crystal & symmetry & system & method & calculated Eg bowing factor [eV] \\
\hline
Cu2Si0.25Ge0.75Se3 & Cc & random alloy & HSE06 & 0.38 \\
Cu2Si0.5Ge0.5Se3 & Cc & disordered solid solution & HSE06 & 0.45 \\